Calculated properties

Q: What does r²SCAN give for La6InAl in P4/mmm?
A: The electrons per atom (filled shells, La 5d) is 2.3, the band centre from the Fermi level (filled shells, La 5d) is -1.06 eV, the electrons per atom (filled shells, La 4f) is 0.1, the band centre from the Fermi level (filled shells, La 4f) is -0.76 eV, the electrons per atom (filled shells, In 5s) is 1.2 and the band centre from the Fermi level (filled shells, In 5s) is -5.20 eV.

Q: What does r²SCAN give for Ru$_{3}$GdB$_{2}$ in P6/mmm?
A: The electrons per atom (filled shells, B 2p) is 2.3 and the band centre from the Fermi level (filled shells, B 2p) is -3.80 eV.

Task: estimate the r²SCAN result for Pt$_{2}$La$_{7}$Te$_{2}$ in Imm2.
Answer: electrons per atom (filled shells, La 5d) 2.2, band centre from the Fermi level (filled shells, La 5d) -1.82 eV, electrons per atom (filled shells, La 4f) 0.1, band centre from the Fermi level (filled shells, La 4f) -1.88 eV, electrons per atom (filled shells, Pt 5d) 8.8 and band centre from the Fermi level (filled shells, Pt 5d) -3.49 eV

Task: estimate the r²SCAN result for MgKCs$_{2}$F$_{6}$ in Fm$\bar{3}$m.
Answer: electrons per atom (filled shells, Cs 5p) 5.9, band centre from the valence band top (filled shells, Cs 5p) -4.51 eV, electrons per atom (filled shells, K 3p) 6.0, band centre from the valence band top (filled shells, K 3p) -9.28 eV, electrons per atom (filled shells, F 2p) 5.9 and band centre from the valence band top (filled shells, F 2p) -0.90 eV

Q: What does r²SCAN give for In$_{7}$Cu$_{5}$Ca in Imm2?
A: The electrons per atom (filled shells, Cu 3d) is 9.8, the band centre from the Fermi level (filled shells, Cu 3d) is -3.37 eV, the electrons per atom (filled shells, In 5s) is 1.2, the band centre from the Fermi level (filled shells, In 5s) is -5.88 eV, the electrons per atom (filled shells, In 5p) is 2.4 and the band centre from the Fermi level (filled shells, In 5p) is -3.67 eV.

Q: What does r2SCAN+rVV10 give for Ta$_{2}$Cs$_{3}$AsS$_{11}$ in P2$_{1}$/c?
A: The electrons per atom (filled shells, Cs 5p) is 6.0, the band centre from the valence band top (filled shells, Cs 5p) is -7.67 eV, the electrons per atom (filled shells, Ta 5d) is 3.7, the electrons per atom (filled shells, As 4s) is 1.7, the band centre from the valence band top (filled shells, As 4s) is -10.54 eV and the electrons per atom (filled shells, As 4p) is 2.8.

Q: What does r²SCAN give for La2MoO6 in C2/c?
A: The electrons per atom (filled shells, La 5d) is 1.1, the band centre from the valence band top (filled shells, La 5d) is -2.41 eV, the electrons per atom (filled shells, La 4f) is 0.2, the band centre from the valence band top (filled shells, La 4f) is -1.35 eV, the electrons per atom (filled shells, Mo 4d) is 3.3 and the band centre from the valence band top (filled shells, Mo 4d) is -4.61 eV.

Task: estimate the r²SCAN result for NbTiZr$_{2}$O in P4/mmm.
Answer: electrons per atom (filled shells, O 2p) 4.8 and band centre from the Fermi level (filled shells, O 2p) -7.39 eV

Task: estimate the r²SCAN result for La5Pb3S in P63/mcm.
Answer: electrons per atom (filled shells, Pb 6p) 3.0, band centre from the Fermi level (filled shells, Pb 6p) -1.51 eV, electrons per atom (filled shells, S 3p) 4.5 and band centre from the Fermi level (filled shells, S 3p) -4.42 eV

Q: What does r²SCAN give for CuFe$_{4}$Zr$_{5}$ in P4/mmm?
A: The electrons per atom (filled shells, Zr 4d) is 3.2, the band centre from the Fermi level (filled shells, Zr 4d) is -2.08 eV, the electrons per atom (filled shells, Fe 3d) is 6.9, the band centre from the Fermi level (filled shells, Fe 3d) is -1.80 eV, the electrons per atom (filled shells, Cu 3d) is 9.6 and the band centre from the Fermi level (filled shells, Cu 3d) is -3.40 eV.

Q: What does r²SCAN give for Pt9Sn2Ge in P4/mmm?
A: The electrons per atom (filled shells, Ge 4s) is 1.6, the band centre from the Fermi level (filled shells, Ge 4s) is -9.28 eV, the electrons per atom (filled shells, Ge 4p) is 2.5 and the band centre from the Fermi level (filled shells, Ge 4p) is -5.69 eV.

Task: estimate the r2SCAN+rVV10 result for Bi$_{2}$Te$_{7}$Cl$_{8}$ in P$\bar{1}$.
Answer: electrons per atom (filled shells, Bi 6s) 2.0, band centre from the valence band top (filled shells, Bi 6s) -10.45 eV, electrons per atom (filled shells, Bi 6p) 1.8, electrons per atom (filled shells, Te 5s) 1.9, band centre from the valence band top (filled shells, Te 5s) -11.22 eV and electrons per atom (filled shells, Te 5p) 3.8

Task: estimate the r2SCAN+rVV10 result for Ag$_{2}$RbIBr$_{2}$ in P2$_{1}$/m.
Answer: electrons per atom (filled shells, Br 4p) 5.6 and band centre from the valence band top (filled shells, Br 4p) -1.66 eV

Q: What does r²SCAN give for Pd8Sb2S in C2/m?
A: The electrons per atom (filled shells, S 3p) is 4.4 and the band centre from the Fermi level (filled shells, S 3p) is -5.94 eV.

Q: What does r2SCAN+rVV10 give for Sn$_{2}$Sb$_{2}$Se$_{5}$ in P$\bar{3}$m1?
A: The electrons per atom (filled shells, Sn 5s) is 1.9, the band centre from the valence band top (filled shells, Sn 5s) is -6.02 eV, the electrons per atom (filled shells, Sn 5p) is 1.8, the electrons per atom (filled shells, Sb 5s) is 1.9, the band centre from the valence band top (filled shells, Sb 5s) is -8.83 eV and the electrons per atom (filled shells, Sb 5p) is 2.5.

Q: What does r²SCAN give for SnSc$_{2}$Ag$_{3}$Se$_{6}$ in C2/m?
A: The electrons per atom (filled shells, Se 4p) is 4.8 and the band centre from the Fermi level (filled shells, Se 4p) is -3.14 eV.

Q: What does r²SCAN give for Ni$_{4}$HfP$_{2}$ in P4$_{2}$/mnm?
A: The electrons per atom (filled shells, Hf 5d) is 3.3, the band centre from the Fermi level (filled shells, Hf 5d) is -3.52 eV, the electrons per atom (filled shells, Ni 3d) is 8.8, the band centre from the Fermi level (filled shells, Ni 3d) is -2.37 eV, the electrons per atom (filled shells, P 3p) is 3.8 and the band centre from the Fermi level (filled shells, P 3p) is -5.66 eV.

Task: estimate the r2SCAN+rVV10 result for C$_{10}$H$_{9}$N$_{3}$O$_{2}$ in P$\bar{1}$.
Answer: electrons per atom (filled shells, C 2p) 2.8, band centre from the valence band top (filled shells, C 2p) -4.85 eV, electrons per atom (filled shells, H 1s) 0.7, band centre from the valence band top (filled shells, H 1s) -5.78 eV, electrons per atom (filled shells, O 2p) 4.4 and band centre from the valence band top (filled shells, O 2p) -3.82 eV

Q: What does r²SCAN give for NaAs in P21/c?
A: The electrons per atom (filled shells, As 4s) is 1.7, the band centre from the valence band top (filled shells, As 4s) is -10.38 eV, the electrons per atom (filled shells, As 4p) is 3.9 and the band centre from the valence band top (filled shells, As 4p) is -2.41 eV.

Q: What does r²SCAN give for Ti2Mn2CoRhGe2 in P-4m2?
A: The electrons per atom (filled shells, Ti 3d) is 2.9, the band centre from the valence band top (filled shells, Ti 3d) is -2.69 eV, the electrons per atom (filled shells, Mn 3d) is 6.2, the band centre from the valence band top (filled shells, Mn 3d) is -1.52 eV, the electrons per atom (filled shells, Co 3d) is 8.0 and the band centre from the valence band top (filled shells, Co 3d) is -2.47 eV.

Task: estimate the r²SCAN result for SnCa$_{2}$Ge in P2$_{1}$/m.
Answer: electrons per atom (filled shells, Ge 4p) 3.6 and band centre from the Fermi level (filled shells, Ge 4p) -2.47 eV

Q: What does r2SCAN+U give for CoCuAg$_{2}$F$_{6}$ in P2$_{1}$/c?
A: The electrons per atom (filled shells, F 2p) is 5.7 and the band centre from the valence band top (filled shells, F 2p) is -4.78 eV.

Task: estimate the r2SCAN+rVV10 result for C12H26N8O10Pt in P-1.
Answer: electrons per atom (filled shells, Pt 5d) 8.5, band centre from the valence band top (filled shells, Pt 5d) -0.87 eV, electrons per atom (filled shells, C 2p) 2.6, band centre from the valence band top (filled shells, C 2p) -4.89 eV, electrons per atom (filled shells, O 2p) 4.6 and band centre from the valence band top (filled shells, O 2p) -3.77 eV

Q: What does r2SCAN+U give for CrCsAs$_{2}$O$_{7}$ in P2$_{1}$/c?
A: The electrons per atom (filled shells, Cs 5p) is 6.0, the band centre from the valence band top (filled shells, Cs 5p) is -6.36 eV, the electrons per atom (filled shells, Cr 3d) is 4.0, the band centre from the valence band top (filled shells, Cr 3d) is -2.17 eV, the electrons per atom (filled shells, As 4s) is 0.5 and the band centre from the valence band top (filled shells, As 4s) is -9.46 eV.